crystal  symmetry  functional  remark  result
CoZrBr6  C2/c  r2SCAN+U+rVV10  -  magnetic moment 0.00 μB/formula unit
ScFe6Co6  C2/m  DFT (r2SCAN)  -  total magnetic moment 27.11 μB/formula unit
glaserite-type K3O8V2Y  -  DFT (r2SCAN)  -  net magnetic moment 0.00 μB/formula unit
Ca3CrO6Ru  C2/c, No. 15  DFT (r2SCAN)  another spin order may be lower  M_tot per f.u. 2.00 μB
NSc4Si2  I4/mmm, No. 139  DFT (r2SCAN)  the magnetic order is undecided  M_tot per f.u. 0.69 μB
Mn2Ni4Zn3  C2/m, No. 12  DFT (PBEsol)  another spin order may be lower  M_tot per f.u. 7.52 μB
TmRu2Si2  I4/mmm  DFT (r2SCAN)  4f moments left out  total magnetic moment 0.00 μB per formula unit
Ba2Ge3Te  P2_1/m, No. 11  DFT (PBEsol)  -  net moment per formula unit 0.00 μB
Gd6MnPo2  P-62m, No. 189  DFT (r2SCAN)  -  total magnetic moment 44.84 μB per formula unit
CaLaCrMoO6  Pc  r2SCAN+U  -  net moment per formula unit 1.0 μB
CuNiSi2  P-3m1, No. 164  DFT (r2SCAN)  -  magnetic moment 0.00 μB per formula unit
chalcopyrite AlAs2Ga  I-42d, No. 122  DFT (r2SCAN)  -  magnetic moment 0.00 μB per formula unit
F6K2MnNa  I4/mmm, No. 139  r2SCAN+U  the magnetic order is undecided  magnetic moment 4.0 μB per formula unit
AgBiBr6Cs2  Fm-3m, No. 225  rev-vdW-DF2  -  net moment per formula unit 0.00 μB
BO3Y  R32, No. 155  r2SCAN+rVV10  -  total spin moment 0.00 μB/formula unit
Ca2CoFeO6  P-1  r2SCAN+U  -  net magnetic moment 7.0 μB/formula unit
F6Li2Mn  P4_2/mnm, No. 136  r2SCAN+rVV10  -  magnetic moment 3.00 μB per formula unit
CoMnPd2  Pmmm, No. 47  AM05  another spin order may be lower  total magnetic moment per formula unit 6.20 μB
Ag8In8OTe15  C2, No. 5  DFT (r2SCAN)  -  magnetic moment 0.00 μB per formula unit
BaBi2Ga  Cmcm, No. 63  DFT (r2SCAN)  -  net moment 0.00 μB/formula unit
β-BaF6Zr  -  r2SCAN+rVV10  -  magnetic moment 0.00 μB per formula unit
KMnO2  Pmn2_1, No. 31  r2SCAN+U+rVV10  -  total spin moment per formula unit 0.00 μB
Ni2Y  Fd-3m, No. 227  DFT (r2SCAN)  -  magnetic moment per formula unit 0.00 μB
NdO3Ru  Pm-3m, No. 221  DFT (PBE)  another spin order may be lower  total magnetic moment 4.38 μB per formula unit